First-principles data

## Rb$_{2}$TlTeS (No. 11)
r2SCAN+rVV10 results
electric field gradient V$_{zz}$ at Tl: -34.0 ×10²¹ V/m²
η of the EFG at Tl: 0.75
electric field gradient V$_{zz}$ at Te: 44.1 ×10²¹ V/m²
η of the EFG at Te: 0.49
electric field gradient V$_{zz}$ at S: 11.2 ×10²¹ V/m²
η of the EFG at S: 0.01